DFT results

Crystal  Theory  Phonon entropy at 298 K calculated with r²SCAN+U [J/(mol K)]  Lowest vibrational frequency among modes that double the unit cell (r2SCAN with Hubbard U, negative for an unstable mode) [cm⁻¹]  Upper limit over lower limit of the lowest-frequency gap in the r2SCAN+U phonon spectrum (set to 1 without a gap)  r2SCAN+U wavenumber of the highest optical mode at Γ excluding the non-analytical term [cm⁻¹]  Imaginary soft-mode frequency from r2SCAN with a Hubbard U correction (most negative value, 0 if none) [cm⁻¹]  Lowest ω_opt(Γ) (r2SCAN+U, < 0 if imaginary) [cm⁻¹]  lab value
rhombohedral BiFeO3  harmonic phonons (r2SCAN+U, with PBE+U's Born charges)  118.0  54  1.23  654  0  80  highest zone-centre phonon = 598.84 cm⁻¹ (R3c, E mode, highest Raman-active mode)